Zr5CN4 (R-3m) by PET-OMat-S (machine-learned potential) → cell volume (hexagonal axes, 30 atoms) 370.1 Å³
MnCo (No. 51) by MEAM (force field) → unit cell volume (Z = 2) 45.68 Å³, volume per atom 11.42 Å³
La₂Sc₂BiSb (No. 107) by SG4 → volume of the conventional unit cell (Z = 2) 339.7 Å³
In₄PbTe₃ (No. 140) by PET-OMAD-S (machine-learned potential) → cell volume (32 atoms) 938.1 Å³
LaPd2Al2 (P4/nmm) by DFT (PBEsol) → unit cell volume (Z = 2) 192.4 Å³
YAl (Pm-3m) by r2SCAN+D3(BJ) → conventional cell volume 45.99 Å³, number of atoms in the cell 2
HfNbZr₂O₈ (No. 121) by MACE-MPA-0 (machine-learned potential) → cell volume V 274.8 Å³, number of atoms in the cell 24, volume per atom 11.45 Å³
SnSe2 (P42/mnm) by PET-OMat-S (machine-learned potential) → volume of the conventional unit cell 173.9 Å³, number of atoms in the cell 6
In₂Ga₃As₅ (No. 160) by PET-OMAD-S (machine-learned potential) → unit-cell volume (hexagonal axes, 30 atoms) 748.3 Å³
Cd4Pb2Se3STe2 (C2) by optPBE-vdW → unit cell volume 838.7 Å³, number of atoms in the cell 24
SnGe₂SiTe₈ (No. 81) by MACE-MPA-0 (machine-learned potential) → conventional cell volume 434.4 Å³, number of formula units Z 1
Sc₂MgGa (No. 225) by DFT (PBEsol) → unit cell volume (16 atoms) 314.5 Å³